Calculated properties

With r2SCAN, we obtain for ZnMo2O7 in P21 an electron Frohlich coupling of 11.1, a hole Frohlich coupling of 7.55 and a mean longitudinal polar phonon of 47 meV.

Calculations on LaScGeO5 in C2/c with r2SCAN yield an electron Frohlich coupling of 2.63, an electron polaron binding of 151 meV, an electron polaron mass of 0.94 m_e, a hole Frohlich coupling of 4.49, a hole polaron binding of 274 meV and a mean longitudinal polar phonon of 56 meV.

Calculations on anti-Ruddlesden-Popper Sr<sub>4</sub>P<sub>2</sub>O with r²SCAN+rVV10 and r²SCAN yield an electron Frohlich coupling of 1.60, an electron polaron binding of 49 meV, an electron polaron mass of 0.42 m_e, a hole Frohlich coupling of 3.26, a hole polaron binding of 102 meV and a mean longitudinal polar phonon of 30 meV.

Calculations on Rb<sub>2</sub>ZrF<sub>6</sub> in P-3m1 with r2SCAN yield an electron Frohlich coupling of 15.6 and a mean longitudinal polar phonon of 34 meV.